First-principles data

| compound | space group | method | result |
|---|---|---|---|
| InGaSe2 | R3m, No. 160 | PET-OMat-S+D3(BJ) (machine-learned potential) | cell volume V (hexagonal axes) 322.4 Å³; number of atoms in the cell 12 |
| NaCuHfSe3 | Cmcm, No. 63 | r2SCAN+rVV10 | unit cell volume (Z = 4) 511.7 Å³ |
| Pt2B | Fddd, No. 70 | PBEsol | unit-cell volume (Z = 16) 618.8 Å³; volume per atom 12.89 Å³ |
| Pd2CuGe4 | R-3m | r2SCAN | cell volume (hexagonal axes, Z = 3) 356.4 Å³ |
| LaAu5Ga2 | Immm, No. 71 | r2SCAN | cell volume 321.3 Å³; number of formula units Z 2 |
| Nb2Te2Se | P2_1/m, No. 11 | r2SCAN+rVV10 | unit cell volume (Z = 2) 256.7 Å³ |
| BaCdGa | P-6m2 | LDA | unit cell volume 83.13 Å³; number of formula units Z 1 |
| CsCoF3 | R-3m | r2SCAN+U | volume of the conventional unit cell (hexagonal axes) 749.7 Å³; number of atoms in the cell 45; volume per atom 16.66 Å³ |
| Rb3K2CuAs2 | R-3m, No. 166 | r2SCAN | cell volume V (hexagonal axes, Z = 3) 785.1 Å³ |
| CdMnAu2 | Fm-3m, No. 225 | PBEsol | volume of the unit cell 271.7 Å³; number of atoms in the cell 16; volume per atom 16.98 Å³ |
| Fe2Cr2O9 | R-3, No. 148 | r2SCAN+U | volume of the conventional unit cell (hexagonal axes) 704.0 Å³; number of atoms in the cell 39; volume per atom 18.05 Å³ |
| Ti8C3N4 | P4332 | r2SCAN+rVV10 | unit cell volume (60 atoms) 620.4 Å³; volume per atom 10.34 Å³ |